DFT-r2SCAN gives Au4B in #166 a cell volume V (hexagonal axes) of 489.4 Å³ and a number of formula units Z of 6.
DFT-PBEsol gives Fe2Ni3 in #12 a cell volume V of 107.2 Å³, a number of atoms in the cell of 10 and a volume per atom of 10.72 Å³.
rev-vdW-DF2 predicts that Sn2GeSi9 in #156 has a cell volume V of 275.1 Å³ and a number of atoms in the cell of 12.
r2SCAN+U predicts that Mn6In2O9 in #162 has a cell volume V of 201.3 Å³ and a number of formula units Z of 1.